We ran r2SCAN+U on orthorhombic CaNiVO(PO4)2 (Pnma) and found that its magnitude of e²qQ/h at the Ni site is 20.5 MHz, its highest ν_NQR(Ni) is 10.3 MHz, its main component Vzz of the EFG tensor at V is 4.17 ×10²¹ V/m², its V quadrupolar asymmetry parameter ηQ is 0.97, its magnitude of e²qQ/h at the V site is 5.24 MHz and its highest ν_NQR(V) is 1.01 MHz.
When hexagonal CaPt3Ga2 (P6/mmm) is calculated with DFT (r2SCAN), the total DOS at the Fermi energy calculated with SOC is 0.19 per eV per atom.
We ran DFT (r2SCAN) on tetragonal CaPdNiP2 (I-4m2) and found that its volume per atom is 15 Å³/atom.
When orthorhombic LaRu2B2 (Fddd) is calculated with TM, the density of states within about 0.2 eV of the Fermi energy is 0.444 states/eV per atom.
When cubic Ag2O (silver(I) oxide) (Fd-3m) is calculated with the study of doping limits (r2SCAN, against HSE06's band edges), the n-type doping limit below the conduction band minimum is 0.16 eV.
We ran DFT-PBEsol on monoclinic V4Ni (C2/m) (+3% biaxial strain parallel to (001)) and found that its minimum optical phonon frequency ω_min at the Γ point (imaginary modes negative) is 118.1 1/cm.
We ran DFT (r2SCAN) on LaRh2Ga5 (Immm) and found that its N_5d(EF) of La in states/(eV·La atom) is 0.45, its N_4f(EF) of La in states/(eV·La atom) is 0.11, its N_4d(EF) of Rh in states/(eV·Rh atom) is 0.45, its N_4s(EF) of Ga in states/(eV·Ga atom) is 0.034 and its N_4p(EF) of Ga in states/(eV·Ga atom) is 0.27.
We ran MS-PBEl on orthorhombic MgRh4Al3 (Cmmm) (remark: doubtful: it includes the strain energy of another functional's geometry) and found that its heat of formation is -1.1 eV atom⁻¹.
When tetragonal NiTaO4 (I4_1md) (at 300 kelvin) is calculated with r2SCAN+U, the phonon thermal conductivity is 8.3 W/mK, the isotopically pure lattice thermal conductivity is 8.4 W/mK, the lattice thermal conductivity of a polycrystal with 100 nm grains is 5.2 W/mK, the thermal diffusivity due to phonons is 2.9 mm²/s, the ρc_v is 2.92 MJ/(m³ K) and the anharmonic phonon line width in % of frequency (heat-capacity-weighted average) is 1.8.
When monoclinic YAlI4 (C2/m) is calculated with rVV10, the minimum optical phonon frequency ω_min at the Γ point (imaginary modes negative) is 34.79 1/cm.
We ran DFT (r2SCAN) on Zr3Sn (Cmcm) (on the lattice of Ti3Sn) and found that its theoretical VBM–CBM gap is 0.0 eV. In the lab, unstrained Zr3Sn (A15, Pm-3n) shows a band gap of 0 eV (a metal, no gap).
We ran the learned potential PET-OMATPES, at its own relaxed structure and not DFT's on orthorhombic BaNi2Cu2Au2ZnSn2 (Immm) and found that its MLIP-relaxed volume is 19.02 Å³/atom, its MLFF-predicted E_form after MLFF relaxation is -0.347 eV atom⁻¹ and its MLIP energy above competing phases (MLIP-relaxed structures) is 51 meV/atom.